Computed values

Q: What does r2SCAN+rVV10 with HSE06 band edges give for silver pertechnetate (112) with an aluminum(110) overlayer (remark: this method failed a lab check: a barrier's change between two metals on one substrate)?
A: The Schottky barrier height for electrons is 0.18 eV and the Schottky barrier height for holes is 2.33 eV.

Task: estimate the r2SCAN+rVV10 result for Tl<sub>2</sub>GeSe<sub>3</sub> (P-1).
Answer: convex hull distance ΔE<sub>hull</sub> 0.0 meV atom⁻¹, cohesive energy per atom 3.24 eV/atom, density ρ 6.86 g cm⁻³ and ΔH<sub>f</sub> (incl. SOC) -0.385 eV/atom
In the lab, it shows a density of 6.81 g/cm³ (triclinic, X-ray density).

Q: What does r2SCAN+rVV10 give for Mo3VSe3Te5 (P3m1) (at 1.5 GPa)?
A: The magnetic moment per atom is 0.08 μB/atom.

Q: What does GGA-PBEsol give for KIn<sub>2</sub>TaSe<sub>4</sub> (I-42m)?
A: The ΔE<sub>f</sub> is -0.64 eV/atom.

Task: estimate the r2SCAN+U result for Fe<sub>3</sub>V<sub>2</sub>W(PO<sub>4</sub>)<sub>6</sub> (R3).
Answer: electric field gradient (EFG) V<sub>zz</sub> at tungsten nuclei -34.0 ×10²¹ V/m² and tungsten electric field gradient (EFG) asymmetry parameter 0.00

Q: What does r²SCAN give for a random solid solution of AgGa<sub>0.5</sub>In<sub>0.5</sub>O<sub>2</sub> (R-3m)?
A: The ⟨d<sub>NN</sub>(Ga–O)⟩ is 2.01 angstrom and the ⟨d<sub>NN</sub>(In–O)⟩ is 2.16 angstrom.

Q: What does r2SCAN with spin–orbit coupling give for electrons in the conduction band of C<sub>8</sub>H<sub>5</sub>N<sub>4</sub>NaO<sub>4</sub> (P-1) (remark: The electrons are so heavy that they may hop rather than move in bands, which the calculation assumes)?
A: The S (900 K, doping 1e+18 cm⁻³) is -742 μV K⁻¹, the S (900 K, doping 1e+19 cm⁻³) is -544 μV K⁻¹, the S (900 K, doping 1e+20 cm⁻³) is -345 μV K⁻¹ and the S (900 K, doping 1e+21 cm⁻³) is -138 μV K⁻¹.

Q: What does HSE give for Pd5CdP (P4/mmm) (on the lattice of Pd5GaP)?
A: The mean density of states in a window of roughly ±0.2 eV centred on E<sub>F</sub> is 0.267 states/eV per atom.

Q: What does HSE give for CsScBr<sub>4</sub> (P2<sub>1</sub>/c)?
A: The ΔE<sub>f</sub> is -1.98 eV/atom.

Task: estimate the r2SCAN shifted to the HSE06 gap result for Ac2ClF5 (Immm).
Answer: refractive index n<sub>a</sub> at 589 nm 1.64, refractive index along the b axis at 589 nm 1.60 and refractive index along the c axis at 589 nm 1.64

Q: What does r²SCAN give for B2 Cu1 Nb2 Ru5 (P4/mbm)?
A: The Re ε<sub>r</sub> at 633 nm wavelength is 11 and the ε<sub>2</sub> at 633 nm is 32.

Task: estimate the r²SCAN result for Ta<sub>5</sub>Ga<sub>2</sub>C<sub>3</sub> (R-3m).
Answer: atomic volume 13.6 Å³/atom

Task: estimate the r2SCAN+rVV10 result for a barium stannate (110)/boron phosphide (110) stack.
Answer: work of separation W<sub>sep</sub> 2.32 J/m2, closest atomic contact across the interface 1.44 angstrom and interface dipole -1.46 eV

Task: estimate the r²SCAN result for Ca2C (P42/mnm).
Answer: density ρ 2.13 g cm⁻³, formation energy with respect to competing phases 383 meV atom⁻¹, cohesive energy per atom 3.70 eV/atom and electronic density of states at the Fermi level N(E<sub>F</sub>) 0.18 per eV per atom

Task: estimate the r2SCAN+rVV10 result for the (0001) surface of GaAlS<sub>3</sub> (P-3m1).
Answer: surface ionisation energy 7.63 eV

Q: What does PBEsol+DMFT give for NbW<sub>2</sub>CN<sub>2</sub> (Amm2)?
A: The long-time d-shell moment in the paramagnet (maximum over sites) is 0.027 Bohr magnetons, the max. d-shell μ<sub>inst</sub> is 1.631 Bohr magnetons and the m*/m<sub>band</sub> is 1.014.